formula, functional, result
ZrSiSe(001)/SrTiO3(100) interface, r²SCAN+rVV10, minimum interfacial distance 3.22 Å
"TaIr3(111)/GdScO3(110) interface, fit 2", r²SCAN+rVV10, minimum interfacial distance 1.95 Å; interfacial dipole energy 2.89 eV
Pm-3m CoAl(100) on Ia-3 Dy2O3(110), r²SCAN+rVV10, minimum interfacial distance 1.94 Å; interfacial dipole energy 2.09 eV
Xe(100)/BaAu2P4(001) interface, r²SCAN+rVV10, minimum interfacial distance 3.74 Å
P6/mmm YB2(10-10) on P63/mmc InGaO3(0001), r²SCAN+rVV10, minimum interfacial distance 1.29 Å; interfacial dipole energy 0.18 eV
Cr2AlC(0001)/As2Te3(001) interface, r²SCAN+rVV10, minimum interfacial distance 2.33 Å; interfacial dipole energy 0.64 eV
Co2FeAl(110)/Ba3As2O8(01-12) interface, r²SCAN+rVV10, minimum interfacial distance 2.07 Å; interfacial dipole energy 2.28 eV
V3B4(001)/ZnAl2Se4(100) interface, r²SCAN+rVV10, minimum interfacial distance 2.26 Å; interfacial dipole energy -1.75 eV
Fm-3m Ni(100) on I-42d SiO2(001), r²SCAN+rVV10, minimum interfacial distance 1.94 Å; interfacial dipole energy -1.81 eV
ZrC(100)/AlInP2(100) [zincblende (110)] interface, r²SCAN+rVV10, minimum interfacial distance 1.85 Å; interfacial dipole energy 0.05 eV
P-6m2 WC(10-10) on Immm LiC(101), r²SCAN+rVV10, minimum interfacial distance 2.46 Å; interfacial dipole energy 0.539 eV
LiGa(110)/CaTiO3(100) interface, r²SCAN+rVV10, minimum interfacial distance 1.80 Å; interfacial dipole energy 0.16 eV
WSi2(001)/cubic ZnS(110) interface, r²SCAN+rVV10, minimum interfacial distance 2.26 Å; interfacial dipole energy -0.0279 eV
P-4m2 InGaP2(001) [zincblende (100)] on Pm-3m PbTiO3(100), r²SCAN+rVV10, minimum interfacial distance 1.88 Å
PtGeSe(010)/ZnGa2O4(100) interface, r²SCAN+rVV10, minimum interfacial distance 2.21 Å; interfacial dipole energy 0.360 eV
I41md NbAs(001) on Fm-3m Co2FeAl(111), r²SCAN+rVV10, minimum interfacial distance 2.38 Å